First-principles data

1. Fe2CoNi in Cmcm: GGA-PBEsol (remark: another spin order may be lower) magnetic moment 7.73 μB per formula unit
2. GaAl2GeSiAs3 in R3m, #160: r²SCAN total spin moment per formula unit 0.00 μB
3. kagome iron germanide: GGA-PBEsol (remark: other calculations of this phase find no net moment) magnetic moment per formula unit 1.27 μB
4. Rb2Pd2Pt intermetallic in R-3m, #166: r²SCAN magnetic moment 0.00 μB/formula unit
5. In3AsSe3 in P6_3mc, #186: r²SCAN+rVV10 total spin moment per formula unit 0.00 μB
6. iron gallium sulfide Fe2Ga2S5 in P-3m1, #164: DFT-LDA (remark: not the ground state) net moment 7.13 μB/formula unit
7. Pd3Bi2Se2 in C2/m: r²SCAN net moment 0.00 μB per formula unit
8. C15 LaIr2: r²SCAN total magnetic moment 0.00 μB/formula unit
9. cobalt chromium sulfide CoCrS3 in P2_1/m, #11: r²SCAN total spin moment 3.0 μB/formula unit
10. PdNi2Ga intermetallic in P4/mmm, #123: AM05 total spin moment 0.70 μB/formula unit
11. sodium copper zirconium sulfide Na2Cu2ZrS4 in C2/m, #12: r²SCAN total magnetic moment 0.00 μB/formula unit
12. Ni8AlGe7Te8O48 in P312, #149: r²SCAN+U (remark: the magnetic order is undecided) net moment 9.00 μB per formula unit
13. Ag2OF in Pbam, #55: r²SCAN total magnetic moment 0.00 μB per formula unit
14. CuNi2Ge4O12 in P-1, #2: r²SCAN+U magnetic moment per formula unit 0.00 μB
15. SrPdHg2 intermetallic in Cmcm, #63: r²SCAN total spin moment 0.00 μB per formula unit
16. manganese hafnium antimonide MnHfSb2 in P-3m1, #164: GGA-PBEsol net moment 3.28 μB per formula unit
17. RhCo intermetallic in R-3m, #166: RPBE (remark: another spin order may be lower) total spin moment 2.37 μB per formula unit
18. TiNi11Be8 intermetallic in P4/mmm, #123: r²SCAN total spin moment 0.00 μB/formula unit
19. CsKZnPH in Cmc2_1, #36: r²SCAN+rVV10 magnetic moment 0.00 μB per formula unit
20. RuO2 (ruthenium(IV) oxide) in P4_2/mnm, #136: BEEF-vdW magnetic moment 0.00 μB/formula unit
21. K2HgI4 in Fd-3m: r²SCAN+rVV10 net magnetic moment 0.00 μB per formula unit
22. CuMgMo2N3 in R-3m: r²SCAN total spin moment per formula unit 0.00 μB
23. copper beryllium gallium telluride CuBe2GaTe4 in I-4, #82: r²SCAN magnetic moment 0.00 μB/formula unit
24. lithium manganese iron fluoride Li3MnFe2F12 in I4_1md, #109: HSE magnetic moment per formula unit 0.00 μB